First-principles data

rhombohedral BaCO₃ (R3m, #160) by r2SCAN shifted to the HSE06 gap -> refractive index for 589 nm light polarised normal to the c axis 1.74, refractive index along the c axis at 589 nm 1.57; vs measured: BaCO3 (Pnma): refractive index = 1.6 (pigment); BaCO3 (aragonite type, Pnma): refractive index = 1.62 (average over the principal directions)
NaLiCO3 (P-6) by r²SCAN -> distance to the convex hull 0.0 meV per atom, cohesive energy 5.08 eV/atom, D_calc 2.31 g/cc
orthorhombic AlTmSi (Cmcm, #63) by r²SCAN -> reflectance (λ = 450 nm) 53 %, reflectance (λ = 550 nm) 52 %, reflectance (λ = 633 nm) 55 %, reflectance (λ = 650 nm) 55 %
Sn3SSeTe (I4mm) by PBEsol -> theoretical band gap 0.00 eV
hexagonal Ga₃IrTi₂ (P6₃/mmc, #194) by r²SCAN -> bulk modulus B0 142 GPa
tetragonal ordered TiPtNiIn₀.₅Al₀.₅ (P-4m2, #115), +1% [001] uniaxial strain by r²SCAN -> lowest zone-centre optic mode frequency (negative when imaginary) 69.17 cm-1
rhombohedral Ge₄Si₃C (R3m, #160), -3% (11-20) biaxial strain by PBEsol -> volume 18.1 Å^3/atom
YAlSe3 (P21/c) by HSE06 -> theoretical band gap 2.68 eV
monoclinic CuSbF₅ (C2/c, #15) by r2SCAN+rVV10 -> DOS effective mass md* of the conduction band 14 m_0, effective density of states in the conduction band at 300 K 1.3e+21 per cm³, energy separation to the next conduction band of the same spin 2.71 eV, mh 7.0 m_0, density-of-states mass md* for holes 5.1 m_0, effective density of states for holes at T = 300 K 2.9e+20 per cm³
MgNa2SiSe4 (I-42m) by r²SCAN -> lowest zone-centre optic mode frequency (negative when imaginary) 59.43 cm-1
triclinic CoMgGe₂O₆ (P-1, #2), 600 K by r2SCAN+U -> κL along a 6.7 W/mK, lattice thermal conductivity along the b axis 4.6 W/mK, κL,c 4.6 W/mK
orthorhombic AlBiBa₂S₅ (Pnma, #62) by r2SCAN+rVV10 -> C44 34.1 GPa, C55 18.7 GPa, C66 19.0 GPa
rhombohedral GaPdSrBa (R3m, #160) by r2SCAN+rVV10 -> magnetic moment 0.04 μB/atom
monoclinic Ga₂La₄Ge₅ (P2/m, #10) by r²SCAN -> average Bader volume of La 23.8 Å³, average Bader volume of Ga 21.9 Å³, average Bader volume of Ge 26.1 Å³
Ag2CdGeS4 (Pna21) by r²SCAN -> distance to the convex hull 0.0 meV per atom, cohesive energy 3.26 eV/atom, D_calc 4.76 g/cc; vs measured: density = 4.827 g/cm³ (orthorhombic, Pna2_1, X-ray density)
monoclinic MoVLiO₆ (P2₁/m, #11) by HSE06 -> volume 11.8 Å^3/atom
monoclinic MnNiY₂O₆ (P2₁/c, #14), temperature: 300 by r²SCAN (remark: without scattering by spins) -> LTC in the direction of easiest heat flow at 300 K from the phonon Boltzmann equation at the r2SCAN level 8.10 W/mK, average lattice thermal conductivity κL at 300 K without isotope scattering (Boltzmann transport equation, r2SCAN) 7.52 W/mK, κL along a at 300 K (BTE, r2SCAN) 7.32 W/mK, κL along b at 300 K (r2SCAN, phonon BTE) 7.06 W/mK, lattice thermal conductivity κL in the c direction at 300 K from the phonon BTE with the r2SCAN functional 8.09 W/mK
cubic HfO₂(110) covered by sulvanite-type Cu₃TaTe₄(110) by r2SCAN+rVV10 -> smallest cross-interface atomic separation 2.00 Å
ZrIr2In7 (I4/mmm) by r²SCAN -> average Bader volume of Zr 17.6 Å³, average Bader volume of Ir 24.8 Å³, average Bader volume of In 21.4 Å³
Sc2Ru12P7 (P-6), neutral P vacancy (5-fold site), 42-atom cell by r²SCAN -> D(E) averaged from about 0.4 eV below to about 0.4 eV above EF 0.579 states/eV per atom
tetragonal Al₄GeO₈ (P-4m2, #115) by r²SCAN -> formation energy from the elements -2.94 eV/atom
monoclinic TaZrSc₂N₅ (Cm, #8) by r²SCAN -> volume 12.4 Å^3/atom
cubic YAgMgCa (F-43m, #216) by HSE06 -> D(E) averaged from about 0.2 eV below to about 0.2 eV above EF 0.631 states/eV per atom, Fermi-surface average of vF 5.575 10⁵ m/s, isotropic shear modulus μ (Hill approximation) 19.33 GPa, Young's modulus E in the Hill approximation 49.96 GPa, C11 55.86 GPa, C12 32.18 GPa
orthorhombic PtCaSr (Pnma, #62), (001) surface plane, top layer Sr, then Pt by r²SCAN -> surface formation energy 0.60 J/m²
rhombohedral Al₃O₃N (R-3m, #166) by HSE06 -> κph(300 K) along a from HSE06 Boltzmann transport calculations 40.28 W/mK, κph,b (300 K, HSE06 BTE) 40.28 W/mK, lattice thermal conductivity along the c axis at 300 K (BTE, HSE06) 44.33 W/mK, phonon MFP at 50% of cumulative κL at 300 K from the HSE06 Boltzmann transport equation 100.2 nm, mean lattice contribution to the thermal conductivity at 300 K with all elements monoisotopic (Boltzmann equation, HSE06) 41.67 W/mK, HSE06-BTE ratio of four-phonon to total scattering for heat-conducting modes at T = 300 K 3.0 %
trigonal RhCsKRbH₆ (P3m1, #156) by r²SCAN -> me* 0.63 m_0
monoclinic Ti₄BiS₈ (C2, #5) by HSE06 -> largest sphere-integrated Ti moment magnitude 0.66 μB
rhombohedral Mo₂BaK₂O₈ (R-3m, #166), gap: G0W0 by the Bethe-Salpeter equation (on r2SCAN's bands) -> lowest singlet exciton binding energy from the Bethe–Salpeter equation 2.676 eV, energy offset ΔE of the lowest optically bright exciton from the lowest singlet state 282 meV, energy of the first non-dark singlet exciton relative to the lowest singlet 282 meV, first bright exciton's total oscillator strength 0.48 per nm³, lowest bright exciton oscillator strength for optimally polarised light 0.7 per nm³, exciton singlet–triplet splitting 466.7 meV
trigonal Ge₂As₂Te₅(0001) covered by cubic YPt₃(100) by r2SCAN+rVV10 (remark: this method failed a lab check: work of separation) -> work of interfacial separation 1.94 J/m²
tetragonal AlInP₂(112) [zincblende (110)] covered by zinc-blende BeTe(110), coincidence cell 4 by r2SCAN+rVV10 -> work of separation (WoS) 0.59 J/m², min. cross-interface atomic distance 2.15 Å, interface dipole energy -0.13 eV
zinc-blende CoN by r²SCAN -> modulus of elasticity in shear 54.9 GPa, modulus of elasticity 151 GPa, Poisson ratio (ν) 0.37, D_calc 6.30 g/cc, bulk modulus under hydrostatic loading 198 GPa, AU 0.67
rhombohedral Mn₂Sr₃O₆ (R-3c, #167), 600 K by r2SCAN+U -> frequency below which phonons contribute 50% of κL 69 cm-1, frequency below which phonons contribute 90% of κL 231 cm-1